First-principles data

At the DFT (PBEsol) level, Cd3Zn2S3Se2 (R3m, #160) shows a conventional cell volume (hexagonal axes) of 714.4 Å³, a number of formula units Z of 3 and a volume per atom of 23.81 Å³. At the SevenNet-0 (machine-learned potential) level, Ba3TiO5 (I4/mcm, #140) shows a unit cell volume (Z = 4) of 661.1 Å³. At the r2SCAN+U level, Ti2VO5 (Cmcm) shows a cell volume of 371.2 Å³ and a number of formula units Z of 4. At the DFT (PBEsol) level, HfSnO4 (Cmmm, #65) shows a unit cell volume of 147.8 Å³, a number of atoms in the cell of 12 and a volume per atom of 12.31 Å³. At the r2SCAN+rVV10 level, Mo4HfSiN2 (P-6m2, #187) shows a volume of the conventional unit cell (Z = 1) of 108.5 Å³. At the r2SCAN meta-GGA level, Ba8Be24O31 (P-6, #174) shows a unit cell volume of 693.6 Å³, a number of atoms in the cell of 63 and a volume per atom of 11.01 Å³. At the r2SCAN+rVV10 level, BaAg (Pnma, #62) shows a unit cell volume (8 atoms) of 280.5 Å³. According to WC, LaAgSeSO8 (P3m1, #156) has a cell volume of 187.2 Å³, a number of formula units Z of 1 and a volume per atom of 15.60 Å³. At the PET-MAD-S 1.6 (machine-learned potential) level, Ga2S3 (Imm2) shows a cell volume V of 218.9 Å³, a number of formula units Z of 2 and a volume per atom of 21.89 Å³. According to r2SCAN+D4, BiCu2AsS4 (Pmn21) has a unit cell volume of 323.5 Å³ and a number of atoms in the cell of 16. At the PET-OMat-S (machine-learned potential) level, AgAlTe2 (Pm) shows a unit-cell volume (16 atoms) of 455.6 Å³. At the r2SCAN+rVV10 level, Rb2Hf3Te6 (C2/m, #12) shows a unit-cell volume (22 atoms) of 749.5 Å³. According to DFT (PBE), CsK3Ta2Cl12 (P-4m2, #115) has a cell volume V (18 atoms) of 535.0 Å³ and a volume per atom of 29.72 Å³. According to r2SCAN meta-GGA, ZnHg4S2Se3 (Imm2, #44) has a volume of the unit cell of 535.6 Å³ and a number of formula units Z of 2. At the DFT (PBEsol) level, LiThCd2 (Fm-3m, #225) shows a cell volume (Z = 4) of 377.8 Å³. At the r2SCAN meta-GGA level, NaICl2 (P6_3/mmc, #194) shows a unit cell volume of 256.7 Å³ and a number of formula units Z of 2. According to PET-MAD-S 1.6 (machine-learned potential), Cs4BeP2 (R-3m) has a unit cell volume (hexagonal axes, 21 atoms) of 846.6 Å³. According to r2SCAN meta-GGA, Sr2Ag2I (P-6m2, #187) has a unit cell volume of 169.7 Å³ and a number of formula units Z of 1. According to PET-MAD-S 1.6 (machine-learned potential), Li2InAlSe4 (I-4) has a cell volume of 396.0 Å³ and a number of formula units Z of 2. At the HSE03 level, InGa3BSb5 (R3m, #160) shows a conventional cell volume (hexagonal axes, Z = 3) of 839.0 Å³. According to r2SCAN meta-GGA, FeIrMnAl (F-43m, #216) has a unit-cell volume (Z = 4) of 215.5 Å³. At the HSE06+D3 level, Ba2BiNbO6 (R-3, #148) shows a volume of the unit cell (hexagonal axes) of 456.9 Å³ and a number of formula units Z of 3. At the PBE+U level, Eu3TlAs3 (Pnma) shows a volume of the unit cell of 831.9 Å³, a number of atoms in the cell of 28 and a volume per atom of 29.71 Å³. According to DFT (PBEsol), In2Al3As3Sb2 (Imm2) has a volume of the unit cell of 546.7 Å³ and a number of formula units Z of 2. At the PBE+D3(BJ) level, Mo3SSe3Te2 (Cm) shows a unit-cell volume (18 atoms) of 379.2 Å³. At the r2SCAN meta-GGA level, La2Lu2N3F3 (Pm) shows a cell volume (Z = 1) of 157.7 Å³. At the PET-OMat-S (machine-learned potential) level, Co4Ni (Immm) shows a unit-cell volume of 108.3 Å³, a number of formula units Z of 2 and a volume per atom of 10.83 Å³. According to PET-MAD-S 1.6 (machine-learned potential), NbAl5 (P6_322, #182) has a volume of the unit cell (12 atoms) of 191.6 Å³. According to DFT (PBEsol), YScBN3 (Imm2) has a unit cell volume (12 atoms) of 139.2 Å³. At the PW91 level, Ga6P3As2Sb (P3m1, #156) shows a unit cell volume of 284.6 Å³ and a number of formula units Z of 1. At the DFT (PBEsol) level, MgZnScAl3O8 (R3m, #160) shows a conventional cell volume (hexagonal axes) of 423.2 Å³ and a number of formula units Z of 3. According to DFT (PBEsol), Pt5Tl (Cmmm, #65) has a cell volume V of 191.6 Å³, a number of atoms in the cell of 12 and a volume per atom of 15.96 Å³.